Compound & Symmetry & System & Functional & Remark & Result \\
\hline
VMo₅Ge₂ & P4̄m2, No. 115 & - & DFT-PBEsol & - & computed energy gap 0.00 eV \\
Ca₆Zn₂O & P2₁/c, No. 14 & (104̄) facet & DFT-r2SCAN & on (10−4), N next to Ca, H to O & r2SCAN final-state (FS) energy of NH₃ split into neighbouring adsorbates -0.24 eV \\
Ac₃Al₂RhO₉ & P3̄m1, No. 164 & neutral Ac vacancy, Wyckoff 2d, x = 1/3, y = 2/3, z = 0.84, actinium-rich growth & DFT-r2SCAN & - & formation energy E_f 9.03 eV \\
Fe₄Ru₈Ga₃Ge & R3̄m, No. 166 & - & DFT-r2SCAN & - & largest sphere-integrated spin magnetic moment 3.14 μ_B \\
monoclinic calcium gallate & - & T/K = 300 & DFT-r2SCAN & - & lattice thermal conductivity 2.2 W/mK; phonon thermal conductivity of the isotopically pure crystal 2.2 W/mK; phonon thermal conductivity κph in grains of size 100 nm 1.8 W/mK; thermal diffusivity of the lattice 0.90 mm²/s; ρc_v 2.38 MJ/(m³ K); heat-capacity-weighted anharmonic linewidth-to-frequency ratio in percent 2.7 \\
Ba₂InRuO₆ & P3̄m1, No. 164 & In 3d5/2 core electrons & DFT-HSE06 & - & core-level binding energy referenced to the VBM 439.59 eV \\
ScHf₄N₄ & I4/m, No. 87 & - & optB88-vdW & - & atomic volume 12.9 A^3/atom \\
La₃Os & Pnma, No. 62 & - & DFT-r2SCAN & - & unscreened free-electron (Drude) plasma energy 1.76 eV; lowest of the three principal unscreened plasma energies 1.67 eV; energy of the lowest-lying plasmon 10.24 eV; plasmonic quality factor −ε1/ε2 at 633 nm 0.09; solar absorptance of an opaque sample 40 %; visible light transmittance of a 10 nm film 23 % \\
Cu₂ZnSiTe₃S & Cm, No. 8 & Te vacancy, Wyckoff position 4b at (0.12, 0.24, 0.73), most favourable chemical potential limit for the defect & r2SCAN with HSE06 band edges & further charges may be stable & ΔEf(q = 0) with the Fermi energy at the VBM 2.15 eV \\
Sc4TiCu5 & P4/mmm & - & DFT-r2SCAN & - & electronic DOS at the Fermi energy 0.63 per eV per atom \\
ScGe on top of GaN (0001) & - & - & r2SCAN with HSE06 band edges & this method failed its lab check & n-type Schottky barrier -0.45 eV; p-type Schottky barrier 3.60 eV \\
SrCaLa2Pt & P4/mmm & - & DFT-r2SCAN & - & bare plasma frequency ωpl 2.91 eV; √⟨v_F²⟩ 3.57 ×10⁵ m/s; interconnect figure of merit ρλ 22.2 ×10⁻¹⁶ Ω m²; lowest plasma frequency ωp 2.52 eV; Drude plasma energy (maximum over directions) 3.09 eV; ρ × λ (best axis) 20.8 ×10⁻¹⁶ Ω m² \\